DFT results

BeCd3S2Se2 in R3m, #160 was studied in PBEsol, where its cell volume per atom equals 23.6 Å^3/atom.
Within r²SCAN+U, MnHPO3 in P2_1/c, #14 is found to have a max. atomic-sphere spin moment ms of 4.20 μB, an average spin splitting in the highest 1 eV of occupied states of 0.009 eV, an average spin splitting in the lowest 1 eV of unoccupied states of 0.015 eV and a stabilization energy of the best altermagnetic state over the best competing magnetic state of 1.3 meV per magnetic atom.
Within r²SCAN, CrSb2F in I4/mmm, #139 is found to have a max. atomic-sphere spin moment ms of 3.56 μB.
BaCaPdCd in R3m, #160 was studied in PBEsol (remark: without LO-TO splitting), where its ω_max(Γ) equals 200 cm⁻¹.
Mg2Sc6O in Fm-3m, #225 was studied in MACE-MPA-0 (machine-learned potential), where its cell volume per atom equals 21.1 Å^3/atom.
Within r²SCAN, Sc2RhPd in P4/mmm is found to have a ħω_p of 5.48 eV, a vF,rms of 6.07 ×10⁵ m/s, a bulk resistivity × electron mean free path of 10.8 ×10⁻¹⁶ Ω m², a minimum plasma energy ħω_p of 4.81 eV, a highest plasma frequency ωp in any direction of 6.61 eV and a ρ × λ (best axis) of 8.02 ×10⁻¹⁶ Ω m².
Within r²SCAN, Ba3Ag5 in Cmcm, #63 is found to have a worst-axis resistivity scaling figure of merit ρ0 × λ of 38.6 ×10⁻¹⁶ Ω m².
Li2MgCdSb2 in P-4m2, #115 was studied in r²SCAN, where its calculated band gap Eg equals 1.39 eV.
Within r²SCAN+rVV10, MgCd2Se3 in Imm2, #44 (T/K = 300) is found to have a median free path ℓ of the phonons that carry heat of 120 nm, a median group velocity of heat-carrying phonons of 1.9 km/s and a median relaxation time of heat-carrying phonons of 67 ps.
a (100)-oriented Hf6C3N2O surface in C2/m, #12 (thickness t = 6.8 Å) was studied in r²SCAN, where its calculated band gap Eg equals 0.00 eV.
Ti8Fe3Ni in P422, #89 was studied in r²SCAN, where its lowest zone-center optical phonon frequency (negative if imaginary) equals 120.1 cm⁻¹.
distrontium rhodate (Sr2RhO4) in I4/mmm, #139 was studied in r²SCAN, where its closest Rh–O contact distance equals 1.94 Å and its closest Sr–O contact distance equals 2.43 Å.
Within r²SCAN, NiPd in R-3m is found to have a bulk modulus K of 185 GPa.
Within LDA, A15 Zr3Au in Pm-3n is found to have a ΔEf of -0.41 eV atom⁻¹.
CuZn3InS5 in P1, #1 was studied in r²SCAN, where its CB effective mass me* at 2° from the a* direction equals 0.18 m0 and its effective electron mass m*e (⊥ to that direction) equals 0.21 m0.
Within DD-RSH-CAM, indium tantalate (InTaO4) in Cmmm, #65 (+4.5% biaxial strain in (001), no Poisson relaxation) is found to have a calculated Eg (direct) of 4.662 eV.
WSTe in F-43m, #216 (at the lattice parameters of SnSTe) was studied in PET-OMAD-S (machine-learned potential), where its lowest zone-center optical phonon frequency (negative if imaginary) equals 69.49 cm⁻¹.
Within HSE06, a (11-21)-oriented CaMn2As2 surface in P-3m1, #164 (outermost layer Mn, subsurface As, from the bulk band edges) is found to have a surface electron affinity of 3.58 eV.
Within r²SCAN+U, CaNi2F6 in P-31m, #162 (T/K = 300) is found to have an a-axis lattice thermal conductivity of 8.8 W/m-K, a lattice thermal conductivity along the b axis of 8.8 W/m-K and a c-axis lattice thermal conductivity of 5.8 W/m-K.
Conduction-band electrons in Ga5P3Se3 in Pmm2, #25 was studied in HSE06 with spin–orbit coupling, where its Seebeck coefficient α for a doping density of 1e+18/cm³ at 900 K equals -567 μV K⁻¹, its Seebeck coefficient α for a doping density of 1e+19/cm³ at 900 K equals -376 μV K⁻¹, its Seebeck coefficient α for a doping density of 1e+20/cm³ at 900 K equals -223 μV K⁻¹ and its Seebeck coefficient α for a doping density of 1e+21/cm³ at 900 K equals -114 μV K⁻¹.
Within r²SCAN+rVV10, nickel thiophosphate (NiPS3) in C2/m, #12 is found to have a bulk modulus K of 40 GPa.
Within r²SCAN+rVV10, Na5AgI6 in C2/m, #12 is found to have a Vzz at the Ag nucleus of -0.47 ×10²¹ V/m² and a η of the EFG at Ag of 0.17.
Within r²SCAN+rVV10, NaInGe2O6 in C2/c, #15 is found to have a maximum acousto-optic figure of merit M2 for longitudinal waves of 1.14 10⁻¹⁵ s³/kg, a largest Brillouin scattering figure of merit n⁷p²/ρv of 48.3 10⁻⁹ m² s/kg, a pressure coefficient of the mean refractive index of 2.15 10⁻³ per GPa and a largest stress-optical coefficient of 6.49 per TPa.
Within r²SCAN, LaYAgAu in Amm2, #38 is found to have a mean net atomic charge of La from Bader analysis of 1.40 e, a mean net atomic charge of Y from Bader analysis of 1.66 e, a mean net atomic charge of Ag from Bader analysis of -1.30 e and a mean net atomic charge of Au from Bader analysis of -1.76 e.
calcium gallate (CaGa2O4) in P2_1/m, #11 was studied in PBEsol, where its lowest zone-center optical phonon frequency (negative if imaginary) equals 121.3 cm⁻¹, its direction-averaged optical dielectric constant equals 3.925 and its orientationally averaged refractive index in the long-wavelength limit equals 1.981. Experimentally, CaGa2O4 (phase not stated) has a refractive index of 1.778 (at 589 nm, greatest principal value).
Within r²SCAN+rVV10, Pd2S in P-4m2 (no spin) is found to have a mass density of 8.19 g/cm³, an E_coh per atom of 4.15 eV atom⁻¹ and a DOS at EF of 0.216 per eV per atom.
Within r²SCAN+rVV10, Y4C2Te in R-3m, #166 is found to have a normalized first moment of the occupied Te 5p projected density of states about EF of -3.33 eV.
Y3Pd7Si4 in C2/m, #12 was studied in r²SCAN, where its spectral width of the hyperbolic regime equals 0.00 eV and its mean ε2 over 800–2500 nm (interband only, no Drude term) equals 40.
Within r²SCAN+U shifted to the HSE06 gap, Sc2GaVO6 in R3, #146 is found to have a n∞ of 2.03, an ε_inf of 4.11, an optical constant n at 589 nm of 2.07, an optical anisotropy Δn in the long-wavelength limit of 0.057, a refractive-index anisotropy at 589 nm of 0.061 and a νd of 34.
Within HSE06, NiCl2·4H2O in P2_1/c, #14 is found to have a largest sphere-integrated Ni moment magnitude of 1.72 μB.
Within PBEsol, HfVSi2O7 in C2, #5 (under 1.5 GPa pressure) is found to have a cell volume per atom of 11.4 Å^3/atom.
Within r²SCAN, Ti2Ni2RhIrAl2 in P-4m2, #115 is found to have a mean net atomic charge of Ti from Bader analysis of 1.49 e, a mean net atomic charge of Ni from Bader analysis of -0.78 e, a mean net atomic charge of Rh from Bader analysis of -2.29 e, a mean net atomic charge of Ir from Bader analysis of -2.80 e and a mean net atomic charge of Al from Bader analysis of 1.83 e.